Computed values

PBE0 gives KTaO₃ (potassium metatantalate) (Pm3̄m) a unit cell volume of 63.30 Å³ and a number of atoms in the cell of 5. PET-MAD-S 1.6+D3(BJ) (machine-learned potential) predicts that Al₂In₂AsP₃ (P3m1) has a unit cell volume (8 atoms) of 186.5 Å³ and a volume per atom of 23.31 Å³. vdW-DF3-opt1 predicts that Mg2CdZnTe2Se2 (Pmm2) has a unit cell volume of 231.2 Å³ and a number of formula units Z of 1. BEEF-vdW gives Al₃CuRu₂ (P4/mmm) a unit cell volume (Z = 1) of 81.73 Å³.